First-principles data

## Co2K2O6Pt [C2/m, monoclinic]
r2SCAN+U results
valence-band separation Ev1 − Ev2: 0.11 eV

## S2Sn [P63/mmc, hexagonal]
r2SCAN+rVV10 results
valence-band separation Ev1 − Ev2: 0.00 eV

## Sr2InAlS5 [Cmc21]
r2SCAN meta-GGA results
valence-band separation Ev1 − Ev2: 0.00 eV

## GaIrMgTi [F-43m, cubic]
r2SCAN meta-GGA results
valence-band separation Ev1 − Ev2: 0.00 eV

## C20H11N3 [P-1, triclinic]
r2SCAN+rVV10 results
valence-band separation Ev1 − Ev2: 0.14 eV

## BiDyNa2Se4 [P2/m, monoclinic]
r2SCAN+rVV10 results
valence-band separation Ev1 − Ev2: 0.74 eV

## La3AsTe6 [Cmc21]
r2SCAN+rVV10 results
valence-band separation Ev1 − Ev2: 0.00 eV

## Na3PtSc3O8 [R-3m]
r2SCAN meta-GGA results
valence-band separation Ev1 − Ev2: 0.08 eV

## C3H9Cl2N5 [P-1, triclinic]
r2SCAN+rVV10 results
valence-band separation Ev1 − Ev2: 0.04 eV

## Al2Cl8CsGa [R-3, rhombohedral]
r2SCAN+rVV10 results
valence-band separation Ev1 − Ev2: 0.98 eV

## BO2Rb [R-3c, rhombohedral]
r2SCAN meta-GGA results
valence-band separation Ev1 − Ev2: 0.00 eV

## ordered AgBiSe0.5S1.5 [Imm2, orthorhombic]
r2SCAN meta-GGA results
valence-band separation Ev1 − Ev2: 0.06 eV

## LuO6SbSn [P312, trigonal]
r2SCAN meta-GGA results
valence-band separation Ev1 − Ev2: 0.00 eV

## NaO4PaSr [Imma, orthorhombic]
r2SCAN meta-GGA results
valence-band separation Ev1 − Ev2: 0.16 eV

## AuCoO2 [P63/mmc, hexagonal]
r2SCAN+U results
valence-band separation Ev1 − Ev2: 0.00 eV

## C3H9AlCl3P [P21/m]
r2SCAN+rVV10 results
valence-band separation Ev1 − Ev2: 0.00 eV

## Ba3Br2O5W [Cmcm, orthorhombic]
r2SCAN meta-GGA results
valence-band separation Ev1 − Ev2: 0.07 eV

## PtSiSb [Pbca]
r2SCAN meta-GGA results
valence-band separation Ev1 − Ev2: 0.10 eV

## C11H12AgBrN2 [P-1, triclinic]
r2SCAN+rVV10 results
valence-band separation Ev1 − Ev2: 0.75 eV

## KTl(HF2)2 [I422]
r2SCAN meta-GGA results
valence-band separation Ev1 − Ev2: 2.31 eV

## BaSF6 [C2]
r2SCAN meta-GGA results
valence-band separation Ev1 − Ev2: 0.44 eV

## LaGeTe3 [P21/c]
r2SCAN+rVV10 results
valence-band separation Ev1 − Ev2: 0.00 eV

## TlAgSr2Br6 [R3]
r2SCAN+rVV10 results
valence-band separation Ev1 − Ev2: 0.24 eV

## Ag2HfO6Te [R3, rhombohedral]
r2SCAN meta-GGA results
valence-band separation Ev1 − Ev2: 0.00 eV

## BaS4SnZn [Fdd2, orthorhombic]
r2SCAN+rVV10 results
valence-band separation Ev1 − Ev2: 0.00 eV

## Li3NdSe3 [R-3, rhombohedral]
r2SCAN meta-GGA results
valence-band separation Ev1 − Ev2: 0.02 eV

## CsYCuCl5 [C2/c]
r2SCAN+rVV10 results
valence-band separation Ev1 − Ev2: 0.00 eV

## BaGeO4Sr [P21/m, monoclinic]
r2SCAN meta-GGA results
valence-band separation Ev1 − Ev2: 0.16 eV

## F6K4Pb [R-3c, rhombohedral]
r2SCAN meta-GGA results
valence-band separation Ev1 − Ev2: 0.00 eV

## Br6CdCsY [P312, trigonal]
r2SCAN+rVV10 results
valence-band separation Ev1 − Ev2: 0.00 eV

## AlFO4Sr3 [I4/mcm, tetragonal]
r2SCAN meta-GGA results
valence-band separation Ev1 − Ev2: 0.00 eV

## ordered Mg0.25Hg0.75Te [Pmn21, orthorhombic]
r2SCAN+rVV10 results
valence-band separation Ev1 − Ev2: 0.00 eV